First-principles data

ScMg2Rh (Cmcm)
functional: r2SCAN
imaginary part of the interband dielectric function at 3 eV: 13
imaginary part of the interband dielectric function at 5 eV: 5.1

Ag5Au3 (Cmmm, orthorhombic)
functional: r2SCAN
imaginary part of the interband dielectric function at 3 eV: 4.6
imaginary part of the interband dielectric function at 5 eV: 4.4

Sr2YPd4Sn3 (P-4m2, tetragonal)
functional: r2SCAN
imaginary part of the interband dielectric function at 0.5 eV: 59
imaginary part of the interband dielectric function at 0.75 eV: 45
imaginary part of the interband dielectric function at 1 eV: 31
imaginary part of the interband dielectric function at 1.25 eV: 23
imaginary part of the interband dielectric function at 1.5 eV: 21
imaginary part of the interband dielectric function at 2 eV: 9.5

LaZn3Ga2 (C2/m, monoclinic)
functional: r2SCAN
imaginary part of the interband dielectric function at 0.5 eV: 47
imaginary part of the interband dielectric function at 0.75 eV: 41
imaginary part of the interband dielectric function at 1 eV: 36
imaginary part of the interband dielectric function at 1.25 eV: 34
imaginary part of the interband dielectric function at 1.5 eV: 35
imaginary part of the interband dielectric function at 2 eV: 29